Computed values

Task: estimate the r2SCAN+rVV10 result for C15H11NO4 (P-1).
Answer: N-site Vzz 2.58 ×10²¹ V/m², EFG asymmetry (N) 0.17, modulus of the nitrogen nuclear quadrupole coupling e²Qq/h 1.28 MHz and highest ν_NQR(N) 1.01 MHz

Q: What does HSE06+D3 give for monoclinic SiH₂Br₂ (C2/c, no. 15) (remark: doubtful)?
A: The CBM effective mass is 0.81 m_0.